Eliashberg theory (on r²SCAN's linear response, with PBEsol's spin-orbit correction) run on Bi₃Ca (Pm3̄m) finished: electronic heat capacity coefficient calculated with r2SCAN, after any correction for spin-orbit interaction = 11.46 mJ/(mol K²), anisotropic Migdal–Eliashberg critical temperature T_c (r²SCAN, SOC-corrected where applicable) = 6.1 K, λ_ep (r2SCAN, with any SOC correction) = 1.48, T_c from the isotropic Eliashberg equations using r2SCAN with any SOC correction applied = 6.0 K, relative width of the superconducting gap distribution on the Fermi surface in r2SCAN, with any spin-orbit coupling correction = 20 %, clean-limit London penetration depth (r2SCAN, with any spin-orbit correction) = 56 nm
r²SCAN with the coupling to phonons run on RhRu₂Ti₃SiP₂ (Amm2), spin-orbit: if heavy finished: electronic heat capacity coefficient calculated with r2SCAN, after any correction for spin-orbit interaction = 20.99 mJ/(mol K²)